Computed values

crystal; system; functional; remark; result
amorphous SiO2; electrons trapped by the film itself, mean over sites; HSE06 hybrid DFT; "this method missed its lab check; a learned potential made the glass; HSE06 spreads holes too much in silica; only 2 of 6 sites gave a value"; "vertical level above valence band (charge -1 to -2) 8.76 eV; vertical level below conduction band (charge -1 to -2) -1.26 eV"
non-crystalline gallium-oxygen (40 at.% Ga and 60 at.% O); Li_Ga defect, mean over sites; HSE06 hybrid DFT; "this method missed its lab check; a learned potential made the glass; only 1 of 6 sites gave a value"; "vertical level above valence band (charge -2 to -1) 0.38 eV; vertical level below conduction band (charge -2 to -1) 3.34 eV"
non-crystalline titanium-oxygen (33.3 at.% Ti and 66.7 at.% O); Au_Ti defect, mean over sites; HSE06 hybrid DFT; "this method missed its lab check; a learned potential made the glass"; "vertical level above valence band (charge -2 to -1) 1.59 eV; vertical level below conduction band (charge -2 to -1) 2.65 eV; vertical level above valence band (charge -2 to -3) 3.99 eV; vertical level below conduction band (charge -2 to -3) 0.25 eV; vertical level above valence band (charge -3 to -2) 1.04 eV; vertical level below conduction band (charge -3 to -2) 3.21 eV"
non-crystalline aluminum-nitrogen-oxygen (42.9 at.% Al, 14.3 at.% N and 42.9 at.% O); Au_Al defect, mean over sites; HSE06 hybrid DFT; "this method missed its lab check in oxides; a learned potential made the glass"; "vertical level above valence band (charge -2 to -1) 1.16 eV; vertical level below conduction band (charge -2 to -1) 3.37 eV"